## Li4ScSbO6 [C2]
HSE results
calculated minimum direct band gap: 5.73 eV
calculated SOC-corrected band gap: 5.56 eV
calculated E_g^dir (with SOC): 5.73 eV

## Ba3LaZnWReO12 [R3m, rhombohedral]
HSE results
calculated minimum direct band gap: 3.65 eV
calculated SOC-corrected band gap: 3.53 eV
calculated E_g^dir (with SOC): 3.59 eV

## K2SO4 [Pnma]
HSE results
calculated minimum direct band gap: 7.37 eV

## MgZnSn2As4 (magnesium zinc tin arsenide) [I-4, tetragonal]
HSE results
calculated minimum direct band gap: 0.92 eV
calculated SOC-corrected band gap: 0.82 eV

## HgCl2 (mercury chloride) [Pnma, orthorhombic], using the r2SCAN-rVV10 relaxed structure
PBE0 results
remark: it relaxed far from the starting structure
calculated minimum direct band gap: 4.86 eV
lab value: band gap 4.4 eV

## RaAl(BO3)F2 [P63/m]
HSE results
calculated minimum direct band gap: 7.93 eV
calculated SOC-corrected band gap: 7.70 eV
calculated E_g^dir (with SOC): 7.86 eV

## RbTlS2 (rubidium thallium sulfide) [I4/mcm, tetragonal]
r²SCAN+rVV10 results
calculated minimum direct band gap: 1.78 eV
calculated SOC-corrected band gap: 1.77 eV

## YSn2S3Cl [R3m, rhombohedral]
r²SCAN+rVV10 results
calculated minimum direct band gap: 1.17 eV

## Ba3Bi2TeO9 [P-3c1, trigonal], at the r²SCAN equilibrium geometry
r²SCANh results
calculated minimum direct band gap: 3.32 eV

## NdCuW2O8 (neodymium copper tungsten oxide) [P-1, triclinic]
HSE results
remark: 4f levels left out
calculated minimum direct band gap: 2.72 eV
calculated SOC-corrected band gap: 2.48 eV
calculated E_g^dir (with SOC): 2.67 eV

## YCd4O(BO3)3 [Cm, monoclinic], at the r²SCAN equilibrium geometry
LC-ωPBE results
calculated minimum direct band gap: 9.49 eV

## FeSnSbO6 [P42nm]
r²SCAN+U results
calculated minimum direct band gap: 2.54 eV
calculated SOC-corrected band gap: 2.54 eV

## NaPbCuO4 (sodium lead copper oxide) [Imma, orthorhombic]
HSE results
calculated minimum direct band gap: 1.77 eV
calculated SOC-corrected band gap: 1.42 eV
calculated E_g^dir (with SOC): 1.78 eV

## CdSiP2 chalcopyrite
HSE results
calculated minimum direct band gap: 2.01 eV
calculated SOC-corrected band gap: 2.00 eV
lab value: smallest direct gap 2.65 eV (chalcopyrite, 293 K, thermoreflectance), band gap 2.2 eV

## SrP3 (strontium phosphide) [C2/m, monoclinic]
HSE results
calculated minimum direct band gap: 0.92 eV

## BaMgB12 (barium magnesium boride) [Fm-3m, cubic]
r²SCAN results
calculated minimum direct band gap: 0.37 eV

## pyrochlore Er2Ti2O7
HSE results
remark: 4f levels left out
calculated minimum direct band gap: 4.49 eV

## BaTa6O16 [Amm2]
GW (G0W0@r²SCAN) results
calculated minimum direct band gap: 4.72 eV
spectral weight of the quasiparticle peak at the VBM: 0.75
quasi-particle pole strength at the conduction band bottom: 0.81
calculated SOC-corrected band gap: 3.97 eV
calculated E_g^dir (with SOC): 4.69 eV

## PbBe2(PO4)2 [P21/c, monoclinic]
HSE results
calculated minimum direct band gap: 6.26 eV
calculated SOC-corrected band gap: 5.55 eV
calculated E_g^dir (with SOC): 5.62 eV

## MnSO4 [Pmn21, orthorhombic]
HSE results
calculated minimum direct band gap: 6.36 eV

## Rb3AgCd2F9 [P-3m1]
HSE results
calculated minimum direct band gap: 1.42 eV

## MgMo2O7 (magnesium molybdenum oxide) [P21, monoclinic]
r²SCAN results
calculated minimum direct band gap: 4.25 eV

## red lead (Pb3O4)
HSE results
calculated minimum direct band gap: 2.16 eV
calculated SOC-corrected band gap: 2.03 eV
calculated E_g^dir (with SOC): 2.08 eV
lab value: band gap 2.25 eV (red lead)

## Am4ZrO10 (americium zirconium oxide) [R-3m, rhombohedral]
HSE results
calculated minimum direct band gap: 1.38 eV

## CsKBr2F2 [I4mm]
HSE results
calculated minimum direct band gap: 3.61 eV
calculated SOC-corrected band gap: 3.44 eV

## Cs3Y2BiTe6 (cesium yttrium bismuth telluride) [C2/m, monoclinic]
r²SCAN+rVV10 results
calculated minimum direct band gap: 2.45 eV
calculated SOC-corrected band gap: 1.60 eV

## Cs4Cd3F10 (cesium cadmium fluoride) [I4/mmm, tetragonal]
HSE results
calculated minimum direct band gap: 6.58 eV
calculated SOC-corrected band gap: 5.64 eV

## monoclinic RbH2PO4 [P21/m]
HSE results
calculated minimum direct band gap: 7.23 eV
calculated SOC-corrected band gap: 7.07 eV

## Ca2MgSc2HfO8 [P21/c, monoclinic]
HSE results
calculated minimum direct band gap: 5.36 eV

## C14H11N3S2 [P-1, triclinic]
HSE results
calculated minimum direct band gap: 1.79 eV
calculated SOC-corrected band gap: 1.72 eV

## TlSbB2O6 [Cc]
HSE results
calculated minimum direct band gap: 4.56 eV
calculated SOC-corrected band gap: 4.56 eV
calculated E_g^dir (with SOC): 4.56 eV

## Mn4Nb2O9 [Cc]
HSE results
calculated minimum direct band gap: 3.45 eV